Y2TiN3 [I4/mmm]
functional: r²SCAN
net magnetic moment μ: 0.0 μ_B/atom

SrLaMg2Ru [P4/mmm]
functional: r²SCAN
ΔHf: -0.1 eV/atom

Na2In2SiS6 [Cc]
functional: r²SCAN
remark: signs depend on the cell's orientation
purely electronic Pockels coefficient r11: -0.96 pm/V
purely electronic Pockels coefficient r53: 0.92 pm/V
purely electronic Pockels coefficient r31: 0.83 pm/V
purely electronic Pockels coefficient r51: -0.45 pm/V
purely electronic Pockels coefficient r23: -0.53 pm/V
purely electronic Pockels coefficient r33: 1.22 pm/V

Na4LiCo3O8 [C2/m]
functional: HSE
largest absolute integrated magnetization in any Co atomic sphere: 0.93 Bohr magnetons